Calculated properties

Calculations on monoclinic CdZn2O3 in Cc with DFT-r2SCAN yield a principal component of the electric field gradient at the cadmium site of 2.56 ×10²¹ V/m² and an EFG asymmetry parameter η at the Cd site of 0.49.

With DFT-r2SCAN, we obtain for tetragonal SrAu9Al2 in I4_1/amd a principal component of the electric field gradient at the strontium site of -0.50 ×10²¹ V/m², an EFG asymmetry parameter η at the Sr site of 0.00, an unsigned quadrupole coupling constant (QCC) of Sr of 3.67 MHz, a highest Sr NQR frequency of 0.612 MHz, a principal component of the electric field gradient at the aluminum site of 1.35 ×10²¹ V/m² and an EFG asymmetry parameter η at the Al site of 0.27.

Calculations on A-site-ordered perovskite SrCu3Sn4O12 with DFT-r2SCAN yield a principal component of the electric field gradient at the strontium site of 0.00 ×10²¹ V/m², a principal component of the electric field gradient at the copper site of -7.64 ×10²¹ V/m², an EFG asymmetry parameter η at the Cu site of 0.22, an unsigned quadrupole coupling constant (QCC) of Cu of 40.6 MHz, a highest Cu NQR frequency of 20.5 MHz and a principal component of the electric field gradient at the tin site of -0.67 ×10²¹ V/m².

Calculations on orthorhombic MgAlH5 in C222_1 with DFT-r2SCAN yield a principal component of the electric field gradient at the magnesium site of -0.81 ×10²¹ V/m², an EFG asymmetry parameter η at the Mg site of 0.71, an unsigned quadrupole coupling constant (QCC) of Mg of 3.91 MHz, a highest Mg NQR frequency of 1.08 MHz, a principal component of the electric field gradient at the aluminum site of -2.52 ×10²¹ V/m² and an EFG asymmetry parameter η at the Al site of 0.11.

Calculations on orthorhombic SrAu6Zn6 in Immm with DFT-r2SCAN yield a principal component of the electric field gradient at the strontium site of -1.05 ×10²¹ V/m², an EFG asymmetry parameter η at the Sr site of 0.77, an unsigned quadrupole coupling constant (QCC) of Sr of 7.77 MHz and a highest Sr NQR frequency of 1.23 MHz.

With DFT-r2SCAN, we obtain for Y3Co2Au in P4/mmm a principal component of the electric field gradient at the cobalt site of 0.90 ×10²¹ V/m², an EFG asymmetry parameter η at the Co site of 0.00, an unsigned quadrupole coupling constant (QCC) of Co of 9.15 MHz and a highest Co NQR frequency of 1.96 MHz.

With r2SCAN+rVV10, we obtain for monoclinic AgAuTe2 in C2/m a principal component of the electric field gradient at the silver site of 8.76 ×10²¹ V/m², an EFG asymmetry parameter η at the Ag site of 0.17, a principal component of the electric field gradient at the tellurium site of 10.0 ×10²¹ V/m² and an EFG asymmetry parameter η at the Te site of 0.07.

Calculations on monoclinic Y2Ru2Al in C2/c with DFT-r2SCAN yield a principal component of the electric field gradient at the aluminum site of -2.91 ×10²¹ V/m², an EFG asymmetry parameter η at the Al site of 0.44, an unsigned quadrupole coupling constant (QCC) of Al of 10.3 MHz and a highest Al NQR frequency of 2.99 MHz.

With DFT-r2SCAN, we obtain for orthorhombic BaMgAuGa2 in Imm2 a principal component of the electric field gradient at the barium site of 7.33 ×10²¹ V/m², an EFG asymmetry parameter η at the Ba site of 0.46, an unsigned quadrupole coupling constant (QCC) of Ba of 41.8 MHz, a highest Ba NQR frequency of 21.7 MHz, a principal component of the electric field gradient at the magnesium site of 0.15 ×10²¹ V/m² and an EFG asymmetry parameter η at the Mg site of 0.28.

Calculations on trigonal La3Al2MoO9 in P-3m1 with r2SCAN+U yield a principal component of the electric field gradient at the aluminum site of 0.082 ×10²¹ V/m², an EFG asymmetry parameter η at the Al site of 0.03, an unsigned quadrupole coupling constant (QCC) of Al of 0.291 MHz, a highest Al NQR frequency of 0.087 MHz, a principal component of the electric field gradient at the molybdenum site of -2.64 ×10²¹ V/m² and an EFG asymmetry parameter η at the Mo site of 0.03.

With DFT-r2SCAN, we obtain for monoclinic Y2CoSn3 in Cm a principal component of the electric field gradient at the cobalt site of -2.03 ×10²¹ V/m², an EFG asymmetry parameter η at the Co site of 0.76, an unsigned quadrupole coupling constant (QCC) of Co of 20.6 MHz and a highest Co NQR frequency of 4.14 MHz.

With r2SCAN+U, we obtain for BaNi(PO4)2 in C2/m a principal component of the electric field gradient at the barium site of -13.8 ×10²¹ V/m², an EFG asymmetry parameter η at the Ba site of 0.33, an unsigned quadrupole coupling constant (QCC) of Ba of 79.0 MHz, a highest Ba NQR frequency of 40.2 MHz, a principal component of the electric field gradient at the nickel site of -1.06 ×10²¹ V/m² and an EFG asymmetry parameter η at the Ni site of 0.60.

Calculations on trigonal RbTlRuBr6 in P312 with r2SCAN+rVV10 yield a principal component of the electric field gradient at the ruthenium site of 0.23 ×10²¹ V/m², an EFG asymmetry parameter η at the Ru site of 0.00, an unsigned quadrupole coupling constant (QCC) of Ru of 2.58 MHz, a highest Ru NQR frequency of 0.773 MHz, a principal component of the electric field gradient at the bromine site of -30.3 ×10²¹ V/m² and an EFG asymmetry parameter η at the Br site of 0.55.

Calculations on hilgardite (Ca2B5O9Cl·H2O) in Cc with DFT-r2SCAN yield a principal component of the electric field gradient at the chlorine site of 2.47 ×10²¹ V/m², an EFG asymmetry parameter η at the Cl site of 0.76, an unsigned quadrupole coupling constant (QCC) of Cl of 4.88 MHz and a highest Cl NQR frequency of 2.66 MHz.

Calculations on Ba(C2H2O4)(C2O4)·2H2O in C2/c with r2SCAN+rVV10 yield a principal component of the electric field gradient at the barium site of -8.36 ×10²¹ V/m², an EFG asymmetry parameter η at the Ba site of 0.86, an unsigned quadrupole coupling constant (QCC) of Ba of 47.7 MHz and a highest Ba NQR frequency of 26.6 MHz.

Calculations on Tl3BiPu3Se8 in R-3m with r2SCAN+rVV10 yield a principal component of the electric field gradient at the thallium site of -5.08 ×10²¹ V/m², an EFG asymmetry parameter η at the Tl site of 0.37, a principal component of the electric field gradient at the bismuth site of -12.2 ×10²¹ V/m², an EFG asymmetry parameter η at the Bi site of 0.00, an unsigned quadrupole coupling constant (QCC) of Bi of 125 MHz and a highest Bi NQR frequency of 20.8 MHz.